DFT results

formula; space group; case; functional; γ_surf [J/m^2]
Ba4O3; R-3m; (01-18) face; r2SCAN+rVV10; 0.43